A W monovacancy (V$_{\mathrm{W}}$) in yttrium tungsten nitride YWN$_{3}$ (space group C2/c) (growth conditions giving the lowest defect formation energy) was studied in r²SCAN with HSE06 band edges (remark: further charges may be stable), where its formation energy in the -2 charge state with the Fermi level at the valence band maximum equals 11.12 eV, its formation energy in the -3 charge state with the Fermi level at the valence band maximum equals 14.46 eV, its formation energy in the -4 charge state with the Fermi level at the valence band maximum equals 18.31 eV, its formation energy in the -5 charge state with the Fermi level at the valence band maximum equals 21.91 eV and its formation energy in the -6 charge state with the Fermi level at the valence band maximum equals 24.73 eV.

Within r²SCAN with HSE06 band edges, the Sr self-interstitial (Sr$_{\mathrm{i}}$) in Sr$_{2}$P$_{6}$O$_{17}$ (space group P2$_{1}$) (growth conditions giving the lowest defect formation energy) (remark: further charges may be stable) is found to have a formation energy in the +2 charge state with the Fermi level at the valence band maximum of -3.11 eV and a formation energy in the 0 charge state with the Fermi level at the valence band maximum of 4.81 eV.

Within r²SCAN+rVV10 with HSE06 band edges, a Si-on-Se antisite defect (Si$_{\mathrm{Se}}$) in Ca$_{2}$SiSe$_{4}$ (space group Pnma) (position 8d, fractional coordinates 0.17, 0.54, 0.26, growth limit with the lowest E$_{form}$ for this defect) (remark: further charges may be stable) is found to have a formation energy in the +4 charge state with the Fermi level at the valence band maximum of 0.44 eV, a formation energy in the +3 charge state with the Fermi level at the valence band maximum of 1.11 eV, a formation energy in the +2 charge state with the Fermi level at the valence band maximum of 1.31 eV, a formation energy in the +1 charge state with the Fermi level at the valence band maximum of 2.22 eV, a formation energy in the 0 charge state with the Fermi level at the valence band maximum of 3.55 eV and a formation energy in the -1 charge state with the Fermi level at the valence band maximum of 5.89 eV.

Within r²SCAN+rVV10 with HSE06 band edges, Ni on Si's site in SiSe2 (space group I-42d) (in the growth that favours it most) is found to have a formation energy in the +2 charge state with the Fermi level at the valence band maximum of 1.70 eV, a formation energy in the +1 charge state with the Fermi level at the valence band maximum of 1.51 eV, a formation energy in the 0 charge state with the Fermi level at the valence band maximum of 1.79 eV, a formation energy in the -1 charge state with the Fermi level at the valence band maximum of 2.83 eV, a formation energy in the -2 charge state with the Fermi level at the valence band maximum of 4.78 eV and a formation energy in the -3 charge state with the Fermi level at the valence band maximum of 8.37 eV.

Fe on Zr's site in ZrTiO4 (space group P2/c) (in the growth that favours it most) was studied in r²SCAN with HSE06 band edges (remark: further charges may be stable), where its formation energy in the -2 charge state with the Fermi level at the valence band maximum equals 7.04 eV.

Within r²SCAN with HSE06 band edges, O-site F (F$_{\mathrm{O}}$) in lanthanum oxyselenide (space group P$\bar{3}$m1) (growth conditions giving the lowest defect formation energy) is found to have a formation energy in the +1 charge state with the Fermi level at the valence band maximum of -2.52 eV.

S-site As (As$_{\mathrm{S}}$) in Ag$_{4}$P$_{2}$S$_{7}$ (space group C2/c) (4e (0, -0.0, 0.25), under optimal growth conditions for forming this defect) was studied in r²SCAN with HSE06 band edges, where its formation energy in the +1 charge state with the Fermi level at the valence band maximum equals 1.00 eV, its formation energy in the 0 charge state with the Fermi level at the valence band maximum equals 1.46 eV and its formation energy in the -1 charge state with the Fermi level at the valence band maximum equals 2.60 eV.

O-site Cl (Cl$_{\mathrm{O}}$) in calcium pyroantimonate (space group Imma) (Wyck. 8h, x/a = 0, y/b = 0.09, z/c = 0.27, allowed chemical potentials that minimize the defect's E$_{f}$) was studied in r²SCAN with HSE06 band edges (remark: further charges may be stable), where its formation energy in the -1 charge state with the Fermi level at the valence band maximum equals 6.35 eV.

Ge-site Sb (Sb$_{\mathrm{Ge}}$) in stannite-type Cu$_{2}$CdGeTe$_{4}$ (growth conditions giving the lowest defect formation energy) was studied in r²SCAN+rVV10 with HSE06 band edges, where its formation energy in the +1 charge state with the Fermi level at the valence band maximum equals 0.57 eV, its formation energy in the 0 charge state with the Fermi level at the valence band maximum equals 1.05 eV and its formation energy in the -1 charge state with the Fermi level at the valence band maximum equals 1.93 eV.

Within r²SCAN+rVV10 with HSE06 band edges, the Cl self-interstitial (Cl$_{\mathrm{i}}$) in Hg$_{3}$Se$_{2}$Cl$_{2}$ (space group I2$_{1}$3) (growth conditions giving the lowest defect formation energy) is found to have a formation energy in the +1 charge state with the Fermi level at the valence band maximum of -0.17 eV and a formation energy in the -1 charge state with the Fermi level at the valence band maximum of 4.03 eV.

An O-on-Cl antisite defect (O$_{\mathrm{Cl}}$) in DyMoO$_{4}$Cl (space group C2/m) (growth conditions giving the lowest defect formation energy) was studied in r²SCAN with HSE06 band edges, where its formation energy in the +1 charge state with the Fermi level at the valence band maximum equals 0.41 eV, its formation energy in the 0 charge state with the Fermi level at the valence band maximum equals 2.11 eV and its formation energy in the -1 charge state with the Fermi level at the valence band maximum equals 4.04 eV.

Within r²SCAN with HSE06 band edges, Li on Cd's site in MgCd7O8 (space group P3m1) (site 1b at 1/3 2/3 0.49, in the growth that favours it most) is found to have a formation energy in the +1 charge state with the Fermi level at the valence band maximum of 1.49 eV, a formation energy in the 0 charge state with the Fermi level at the valence band maximum of 1.60 eV and a formation energy in the -1 charge state with the Fermi level at the valence band maximum of 2.04 eV.

Within r²SCAN+rVV10 with HSE06 band edges, Ba-site K (K$_{\mathrm{Ba}}$) in barium titanium antimonide Ba$_{4}$TiSb$_{4}$ (space group P4$_{2}$/nmc) (growth conditions giving the lowest defect formation energy) is found to have a formation energy in the +1 charge state with the Fermi level at the valence band maximum of 1.10 eV, a formation energy in the 0 charge state with the Fermi level at the valence band maximum of 0.78 eV and a formation energy in the -1 charge state with the Fermi level at the valence band maximum of 0.90 eV.

N-site Si (Si$_{\mathrm{N}}$) in lithium beryllium nitride LiBeN (space group P2$_{1}$/c) (growth conditions giving the lowest defect formation energy) was studied in r²SCAN with HSE06 band edges, where its formation energy in the +3 charge state with the Fermi level at the valence band maximum equals -0.28 eV, its formation energy in the +2 charge state with the Fermi level at the valence band maximum equals 1.77 eV, its formation energy in the 0 charge state with the Fermi level at the valence band maximum equals 5.03 eV and its formation energy in the -1 charge state with the Fermi level at the valence band maximum equals 7.57 eV.

An Y-on-Sc antisite defect (Y$_{\mathrm{Sc}}$) in yttrium scandium selenide YSc$_{3}$Se$_{6}$ (space group P2$_{1}$/m) (2e (0.71, 0.25, 0.98), under optimal growth conditions for forming this defect) was studied in r²SCAN with HSE06 band edges, where its formation energy in the 0 charge state with the Fermi level at the valence band maximum equals 0.01 eV.

Within r²SCAN with HSE06 band edges, In-site Pm (Pm$_{\mathrm{In}}$) in scandium indium sulfide ScInS$_{2}$ (space group R$\bar{3}$m) (growth conditions giving the lowest defect formation energy) (remark: further charges may be stable) is found to have a formation energy in the +2 charge state with the Fermi level at the valence band maximum of 0.46 eV, a formation energy in the +1 charge state with the Fermi level at the valence band maximum of 1.28 eV and a formation energy in the 0 charge state with the Fermi level at the valence band maximum of 2.11 eV.

An interstitial H atom (H$_{\mathrm{i}}$) in Rb$_{4}$Th$_{2}$(P$_{2}$Se$_{6}$)$_{3}$ (space group P$\bar{1}$) (growth conditions giving the lowest defect formation energy) was studied in r²SCAN+rVV10 with HSE06 band edges, where its formation energy in the +1 charge state with the Fermi level at the valence band maximum equals 0.39 eV and its formation energy in the -1 charge state with the Fermi level at the valence band maximum equals 3.00 eV.

Al on Si's site in orthorhombic BeSiN2 (space group Pna21) (in the growth that favours it most) was studied in r²SCAN with HSE06 band edges (remark: further charges may be stable), where its formation energy in the 0 charge state with the Fermi level at the valence band maximum equals 2.70 eV and its formation energy in the -1 charge state with the Fermi level at the valence band maximum equals 3.52 eV.

Within r²SCAN with HSE06 band edges, the Rb self-interstitial (Rb$_{\mathrm{i}}$) in rubidium molybdenyl iodate (space group Pna2$_{1}$) (host decomposition products as atomic reservoirs) (remark: further charges may be stable) is found to have a formation energy in the 0 charge state with the Fermi level at the valence band maximum of 2.88 eV.

A Ca-on-Sr antisite defect (Ca$_{\mathrm{Sr}}$) in strontium calcium oxide SrCa$_{2}$O$_{3}$ (space group P$\bar{3}$m1) (growth conditions giving the lowest defect formation energy) was studied in r²SCAN with HSE06 band edges, where its formation energy in the 0 charge state with the Fermi level at the valence band maximum equals -0.03 eV.

The H self-interstitial (H$_{\mathrm{i}}$) in potassium lithium aluminum hydride K$_{2}$LiAlH$_{6}$ (space group R$\bar{3}$m) (host decomposition products as atomic reservoirs) was studied in r²SCAN with HSE06 band edges, where its formation energy in the +1 charge state with the Fermi level at the valence band maximum equals -0.33 eV and its formation energy in the -1 charge state with the Fermi level at the valence band maximum equals 5.09 eV.

A B monovacancy (V$_{\mathrm{B}}$) in CaGe(BO$_{3}$)$_{2}$ (space group R$\bar{3}$) (growth conditions giving the lowest defect formation energy) was studied in r²SCAN with HSE06 band edges, where its formation energy in the +2 charge state with the Fermi level at the valence band maximum equals 0.69 eV, its formation energy in the +1 charge state with the Fermi level at the valence band maximum equals 1.94 eV, its formation energy in the 0 charge state with the Fermi level at the valence band maximum equals 5.15 eV, its formation energy in the -1 charge state with the Fermi level at the valence band maximum equals 7.81 eV, its formation energy in the -2 charge state with the Fermi level at the valence band maximum equals 11.34 eV and its formation energy in the -3 charge state with the Fermi level at the valence band maximum equals 15.37 eV.

Cd-site Li (Li$_{\mathrm{Cd}}$) in Cu$_{2}$CdSnSe$_{2}$S$_{2}$ (space group Fmm2) (growth conditions giving the lowest defect formation energy) was studied in r²SCAN with HSE06 band edges, where its formation energy in the 0 charge state with the Fermi level at the valence band maximum equals 0.62 eV and its formation energy in the -1 charge state with the Fermi level at the valence band maximum equals 0.67 eV.

Within r²SCAN with HSE06 band edges, N-site S (S$_{\mathrm{N}}$) in ZnGaON (space group Pca2$_{1}$) (host decomposition products as atomic reservoirs) is found to have a formation energy in the 0 charge state with the Fermi level at the valence band maximum of 2.33 eV.